Computed values

trinickel tetraselenide (Ni3Se4) (P$\bar{1}$, No. 2) by DFT (r2SCAN) => energy above the convex hull 47 meV atom⁻¹, crystal binding energy relative to isolated atoms 3.76 eV/atom, D(E$_F$) 0.37 per eV per atom, γ$_{band}$ 6.02 mJ/(mol K²), crystal density 6.67 g/cm³; vs experiment: Ni3Se4 (trüstedtite, Fd-3m): density 6.65 g/cm³